Calculated properties

WC predicts that MgTiBr6 (space group R-3) (remark: doubtful) has an electron effective mass of 1.99 m₀.

HSE predicts that Ca6MnN5 (space group P63/mcm) has a computed VBM–CBM gap of 2.38 eV.

r²SCAN gives cubic perovskite SrTaO3 a Fermi-level density of states g(EF) in the presence of SOC of 0.22 per eV per atom.

r²SCAN gives a neutral As-on-P antisite (site 2 of 2) in Ga4NP2As (space group Pm) (32-atom cell, from the pure elements) an energy of formation of 0.26 eV.

r2SCAN and r2SCAN+rVV10 predicts that hexagonal Rb2S2 (space group P-62m) has a highest linear electro-optical (Pockels) coefficient of 0.35 pm/V, a maximum electro-optic figure of merit n³r of 1.64 pm/V and a largest electro-optic n³r normalised to the permittivity along the field of 0.35 pm/V.

r2SCAN+rVV10 gives BaO2H2 (001) [P21/c] deposited on CuInS2 (101) [I-42d] an ideal work of separation (W_sep) of 0.802 J/m², a minimum interfacial distance of 2.07 Å and an interface dipole potential of -2.01 eV.

r²SCAN gives Sr3OS2 (space group C2/c) a compression modulus of 53 GPa.

HSEsol gives cubic ordered In0.75Al0.25Sb (space group P-43m) a computed VBM–CBM gap of 0.90 eV.